Calculated properties

Calculations on GaCa3As3 (space group Pnma, orthorhombic) (at a temperature of 300 K) with r²SCAN yield a median phonon group velocity (heat-carrying modes, minimum-κ direction) of 2.0 km s⁻¹ and a median τph (heat carriers, lowest-κ direction) of 8.7 ps.
With TM, we obtain for ScAl2 (space group P6/mmm) a DOS near EF (about ±0.2 eV) of 0.380 states/eV per atom and an avg. Fermi velocity vF of 5.530 10⁵ m/s.
Calculations on SnPbLi2Cl6 (space group R3, rhombohedral) with r2SCAN+rVV10 yield a Pb 6s electron count per atom (filled states) of 1.9, a normalized first moment of the occupied Pb 6s projected density of states about the VBM of -6.31 eV, a Pb 6p electron count per atom (filled states) of 1.2, a Sn 5s electron count per atom (filled states) of 1.9, a normalized first moment of the occupied Sn 5s projected density of states about the VBM of -4.17 eV and a Sn 5p electron count per atom (filled states) of 1.3.
With r2SCAN+rVV10, we obtain for Sc2AcRb3Te6 (space group C2/m, monoclinic) a Vzz at the Sc nucleus of 0.111 ×10²¹ V/m², a η of the EFG at Sc of 0.12, an unsigned quadrupole coupling constant (QCC) of Sc of 0.592 MHz, a highest Sc NQR frequency of 0.127 MHz, a Vzz at the Ac nucleus of 8.48 ×10²¹ V/m² and a η of the EFG at Ac of 0.13.
With r2SCAN+rVV10, we obtain for Ti(0001) grown on CdZnTe2(100) [zincblende (110)] a shortest nearest-neighbour distance across the interface of 2.61 Å and an interface dipole potential of -0.0725 eV.
Calculations on YNiRhGe2 (space group I-4m2) with r²SCAN yield a (ρλ)_max (worst transport axis) of 21.2 ×10⁻¹⁶ Ω m².
Calculations on Y8PTe3Se3 (space group R-3m, rhombohedral) with r2SCAN+rVV10 yield an E_f of -1.69 eV atom⁻¹.
Calculations on MnY2KO5 (space group Immm, orthorhombic) with GGA-PBEsol yield an E_f of -2.75 eV atom⁻¹.